rock-salt EuSe [Fm-3m] by r²SCAN+D3 (remark: the same as without the splitting, since it is a metal in r²SCAN+D3) -> NAC-corrected ω_max at Γ 140 cm^-1; vs experiment: zone-centre LO phonon 182 cm⁻¹ (cubic, 300 K, IR measurement)
rock-salt europium monosulfide [Fm-3m] by PBE+D3 (remark: the same as without the splitting, since it is a metal in PBE+D3) -> NAC-corrected ω_max at Γ 216 cm^-1; vs experiment: zone-centre LO phonon 266.5 cm⁻¹ (cubic, IR measurement)
tenorite (copper(II) oxide) by BEEF-vdW (remark: the same as without the splitting, since it is a metal in BEEF-vdW) -> NAC-corrected ω_max at Γ 500 cm^-1
orthorhombic molybdic oxide by r²SCAN0 -> NAC-corrected ω_max at Γ 1127 cm^-1
manganese bismuth telluride (Bi2MnTe4) [R-3m] by DFT-PBE -> NAC-corrected ω_max at Γ 145 cm^-1
rock-salt TiN [Fm-3m] by r²SCAN+rVV10 (remark: the same as without the splitting, since it is a metal in r²SCAN+rVV10) -> NAC-corrected ω_max at Γ 531 cm^-1